hexagonal RhBa3N3 (space group P6_3/m, #176)
functional: r2SCAN meta-GGA
Vzz(N): -2.66 ×10²¹ V/m²
EFG asymmetry (N): 0.50
N quadrupolar coupling magnitude: 1.31 MHz
N NQR frequency ν_NQR (highest line): 1.15 MHz

monoclinic Co2Sr2Ge2N (space group C2/m, #12)
functional: r2SCAN meta-GGA
Vzz(N): -1.80 ×10²¹ V/m²
EFG asymmetry (N): 0.19
N quadrupolar coupling magnitude: 0.891 MHz
N NQR frequency ν_NQR (highest line): 0.710 MHz